DFT results

Crystal  Symmetry  Method  Result
Ca2ZnRuO6  C2/m  DFT (r2SCAN)  elastic constant (C46) 9.4 GPa
Fe2CoAl  Pmmm  DFT (r2SCAN)  elastic constant (C11) 192 GPa; elastic constant (C12) 151 GPa; elastic constant (C13) 130 GPa; elastic constant (C22) 349 GPa; elastic constant (C23) 24.3 GPa; elastic constant (C33) 312 GPa
BCAO  R-3  r2SCAN+U  elastic constant (C11) 176 GPa; elastic constant (C12) 71.7 GPa; elastic constant (C13) 39.3 GPa; elastic constant (C33) 57.8 GPa; elastic constant (C44) 40.7 GPa; elastic constant (C14) -6.6 GPa
Ti4GeSi3  P21/m  DFT (r2SCAN)  elastic constant (C44) 147 GPa; elastic constant (C55) 94.5 GPa; elastic constant (C66) 89.5 GPa; elastic constant (C15) 1.5 GPa; elastic constant (C25) 0.2 GPa; elastic constant (C35) 1.2 GPa